crystal & space group & theory & unit cell volume (Z = 4) [Å³] \\
\hline
CuCrO(AsO4) & Pnma & r2SCAN & 361.9 \\